Computed values

| crystal | space group | system | functional | result |
|---|---|---|---|---|
| Sr₂CoZnN | P4/mmm, #123 | - | DFT (r2SCAN) | position of the reflectivity dip 550 nm; reflectance at the dip minimum 38 % |
| Na2SO3 | P-3 | - | DFT (r2SCAN) | effective mass of holes in the a–b plane 6.8 m_e; effective hole mass along the crystallographic c axis 3.7 m_e |
| platinum monosulfide (PtS) | P4₂/m, #84 | Br-for-S substitution | r2SCAN with HSE06 band edges | (+1/0) CTL above the VBM 1.21 eV; (+1/0) CTL below the CBM 0.04 eV |
| CaY₂ZrO₆ | R3, #146 | N-for-O substitution, 9b position, fractional coordinates 0.01, 0.37, 0.78, optimal growth conditions for forming the defect | r2SCAN with HSE06 band edges | defect formation energy E^f for a mid-gap Fermi level 1.44 eV |
| Tl₂PtBr₂Cl₂ | Pmm2, #25 | - | r2SCAN+rVV10 | G 9.2 GPa; Young's modulus of elasticity 23.9 GPa; Poisson ratio 0.29; density ρ 6.32 g/cm³; bulk modulus −V(∂P/∂V) 19.2 GPa; universal anisotropy index A^U 0.28 |
| LaAuTe₂ | Pnnm, #58 | - | DFT-PBEsol | bulk elastic modulus 32 GPa |
| LaNi₂Sn₂ | I4/mmm, #139 | - | DFT (r2SCAN) | density ρ 7.88 g/cm³ |
| Tl₂H₂I₃Br | Fmm2, #42 | - | DFT (r2SCAN) | orientationally averaged effective hole mass (harmonic average) 0.497 m_e; Γ-point frequency of the computational cell's topmost phonon branch 1253 cm^-1; excess enthalpy over a mechanical mixture of I4/mcm TlHBr₂ and I4/mcm TlHI₂ 2.100 meV/atom |